[DFT-r2SCAN] La2Cu6Si3 (P-62m): energy above the convex hull = 116 meV atom⁻¹, E_coh per atom = 4.46 eV/atom, total DOS at the Fermi energy = 0.54 per eV per atom, unenhanced Sommerfeld coefficient γ = 13.9 mJ/(mol K²), crystal density = 6.53 g/cm3
[DFT-r2SCAN] ScPdAg (Cmcm): energy above the convex hull = 66 meV atom⁻¹, E_coh per atom = 4.21 eV/atom, total DOS at the Fermi energy = 0.46 per eV per atom, unenhanced Sommerfeld coefficient γ = 3.24 mJ/(mol K²), crystal density = 8.13 g/cm3